the RPA on the spins' coupling (on r²SCAN+U's orbitals) gives MnO₆Sr₂Zr (I4/m, #87) a RPA energy gain of ferromagnetic over antiparallel alignment of -13 meV per magnetic atom.